Q: What does Slack's formula on r2SCAN's elastic constants give for monoclinic Ta12MoO33 (C2)?
A: The lattice thermal conductivity at 300 K from the Slack model is 2.9 W/m·K.

Q: What does Slack's formula on r2SCAN's elastic constants give for monoclinic BaTi(PO4)2 (C2/c)?
A: The lattice thermal conductivity at 300 K from the Slack model is 4.36 W/m·K.